First-principles data

DFT (PBEsol) gives zinc-blende InSb a cell volume (Z = 4) of 277.6 Å³. OFR2 predicts that Mg3YPd4 (space group P4/mmm) has a volume of the unit cell of 135.7 Å³ and a number of atoms in the cell of 8. DFT-LDA gives C15 GdAl2 a volume of the unit cell of 466.1 Å³, a number of atoms in the cell of 24 and a volume per atom of 19.42 Å³. r2SCAN+rVV10 gives Nb4W9Se26 (space group P-62c) a volume of the unit cell of 1696 Å³, a number of formula units Z of 2 and a volume per atom of 21.75 Å³. DFT-LDA gives Pb2CdSnTe4 (space group R-3m) a volume of the conventional unit cell (hexagonal axes) of 724.8 Å³, a number of formula units Z of 3 and a volume per atom of 30.20 Å³. PBE+U predicts that Eu2Sm9Fe4In9 (space group Cmmm) has a unit cell volume of 1242 Å³, a number of atoms in the cell of 48 and a volume per atom of 25.87 Å³. CHGNet 0.3.0 (machine-learned potential) predicts that fcc Ag has a cell volume (4 atoms) of 71.95 Å³ and a volume per atom of 17.99 Å³. HSE06 hybrid DFT predicts that CsCl-type GdRh has a unit-cell volume of 41.32 Å³ and a number of atoms in the cell of 2.